Simulation summary

We ran r2SCAN+U+rVV10 on Ag3Mn2Br8 (C2/m) and found that its volume is 28 Å³/atom.

When Pt2PdMn3 (P3m1) (spin-polarized, FM) is calculated with r2SCAN meta-GGA, the density of states within about 0.4 eV of the Fermi level is 0.710 states/eV per atom, the spin polarisation near the Fermi level is -21.63 % and the largest spin moment on one atom is 3.993 μB.

We ran r2SCAN meta-GGA on CaLa2ZrO6 (R3) and found that its mean on site force constant (Ca) is 167 N/m, its mean on site force constant (La) is 185 N/m, its mean on site force constant (Zr) is 359 N/m and its mean on site force constant (O) is 147 N/m.

When the point defect H_{C} in B4C (Cm) (2a site, fractional coordinates 0.57, 0, 0.92, growth limit where the defect forms most readily) is calculated with r2SCAN with HSE06 band edges, the formation energy with Fermi level at valence band top (charge +1) is 2.38 eV, the formation energy with Fermi level at valence band top (charge 0) is 2.83 eV and the formation energy with Fermi level at valence band top (charge -1) is 3.95 eV.

When IrPdP (P4/nmm) is calculated with r2SCAN meta-GGA, the mean Bader basin volume (Ir) is 15.7 Å³, the mean Bader basin volume (Pd) is 16.5 Å³ and the mean Bader basin volume (P) is 12.3 Å³.

When HoCrO3 (Pnma) is calculated with r2SCAN+U, the nearest neighbours (Cr–O) is 1.98 Å and the nearest neighbours (Ho–O) is 2.21 Å.

When the interface between tin(100) and yttrium monosilicide (010) is calculated with r2SCAN+rVV10 (remark: this method failed its lab check), the work of separation is 1.71 J/m², the work of adhesion (at most twice the metal's surface energy) is 1.19 J/m² and the contact angle is 0 degrees.

We ran r2SCAN meta-GGA on V4Si2C (Pbam) and found that its plasma frequency is 3.03 eV, its rms Fermi velocity is 2.73 ×10⁵ m/s, its resistivity times mean free path is 16.0 ×10⁻¹⁶ Ω m², its lowest plasma frequency is 2.35 eV, its highest plasma frequency is 3.44 eV and its resistivity times mean free path along best axis is 13.1 ×10⁻¹⁶ Ω m².

When the junction between AlAs1−xSbx (x = 0.4375) and InxGa1−xAs (x = 0.75) on InP(001) is calculated with HSE06 + SOC, the electron barrier from the first layer into the second is -0.960 eV, the hole barrier from the first layer into the second is -0.144 eV, the computed first layer's gap is 1.553 eV and the computed second layer's gap is 0.448 eV.

We ran r2SCAN+rVV10 shifted to the HSE06 gap on BaCaCdSe3 (Cmcm) and found that its refractive index at long wavelengths is 2.38, its electronic permittivity is 5.67, its refractive index at 589 nm is 2.53, its birefringence at long wavelengths is 0.011, its birefringence at 589 nm is 0.009 and its onset of direct absorption at 1 per μm is 2.80 eV.

We ran HSE06 hybrid DFT on PbCu2GeO4 (I222) and found that its computed band gap is 2.0 eV.

We ran r2SCAN meta-GGA on MgAg5In2 (I4/mmm) and found that its colour CIELAB (L*) is 91, its colour CIELAB (a*) is 1, its colour CIELAB (b*) is 11 and its colour CIELAB (C*) is 12.

When C10H14Cl2F5N3Ti (C2/c) is calculated with HSE06 hybrid DFT, the computed least direct gap is 3.26 eV and the computed band gap with spin-orbit coupling is 3.26 eV.

We ran r2SCAN meta-GGA on Hf4Se (I-42d) and found that its elastic constant (C11) is 219 GPa, its elastic constant (C12) is 91.0 GPa, its elastic constant (C13) is 61.2 GPa, its elastic constant (C33) is 226 GPa, its elastic constant (C44) is 41.0 GPa and its elastic constant (C66) is 48.0 GPa.

When a (100) slab of CSi7 (C2/m) (7.5 Å thick layer) is calculated with PET-OMat-S (machine-learned potential), the surface energy is -0.1 J/m2.

We ran r2SCAN+U on NiCrO4 (Cmcm) and found that its vibrational free energy (50 K) is 78 meV/atom, its vibrational free energy (100 K) is 77 meV/atom, its vibrational free energy (200 K) is 69 meV/atom, its vibrational free energy (298 K) is 55 meV/atom, its vibrational free energy (600 K) is -24 meV/atom and its vibrational free energy (1000 K) is -182 meV/atom.

We ran r2SCAN meta-GGA on a (104) slab of TaNb3Ru4 (P4/mmm) (terminated by 2 Ru over TaNb3) and found that its work function is 4.5 eV.

When the point defect C_{As} in luzonite-type Ga3AlAs4 is calculated with HSE06 hybrid DFT, the transition level above valence band (0/-1) is 0.04 eV and the transition level below conduction band (0/-1) is 1.62 eV.

When Yb2RhIrO6 (C2/m) is calculated with HSE06 hybrid DFT, the sizes of the largest moments within atomic spheres (Yb) is 0.98 μB.

We ran r2SCAN meta-GGA on a (21-32) slab of Zr5Ir3C (P63/mcm) (remark: perhaps lowered by a distortion) and found that its surface energy is 1.9 J/m2.

We ran r2SCAN+rVV10 on TeSe2 (P21/c) and found that its mean Bader basin volume (Te) is 32.9 Å³ and its mean Bader basin volume (Se) is 28.5 Å³.

When the point defect S_{P} in Ca3Ge2P4 (P21/c) (on the 4e position, fractional coordinates 0.0, 0.56, 0.75) is calculated with r2SCAN with HSE06 band edges (remark: further charges may be stable), the transition level above valence band (+1/-1) is 1.25 eV and the transition level below conduction band (+1/-1) is 0.13 eV.

We ran r2SCAN with HSE06 band edges on a film of Nb5Sb4 on silicon(111) (remark: this method failed its lab check) and found that its electron barrier is 0.34 eV and its hole barrier is 0.78 eV.

We ran r2SCAN meta-GGA on LaRhCuZn (R3m) and found that its width of hyperbolic range is 0.00 eV and its mean interband ε2 from 800 to 2500 nm is 38.